Computed values

PET-OMAD-S (machine-learned potential) predicts that ScInAl₂N₄ (space group I-4) has a conventional cell volume (16 atoms) of 199.5 Å³.
r²SCAN gives Sr2BiO4 (space group Pbam) a conventional cell volume (14 atoms) of 226.8 Å³.